DFT results

crystal, symmetry, method, net moment per formula unit [μB]
LaPS, #62, r2SCAN+rVV10, 0.00